Calculated properties

DFT-r2SCAN predicts that WZn₂O₄ (C2/c, monoclinic) has a volume of 13 Å³ per atom.
r2SCAN+U+rVV10 gives MgMn2Si4O12 (P-1) a crystal density of 3.26 g/cm³ and an energy above the lowest-energy combination of other phases of 21 meV/atom.